PbPtO₂ (space group Imma); PBEsol with spin-orbit coupling; inversion energy by PBEsol (negative if inverted) -0.27 eV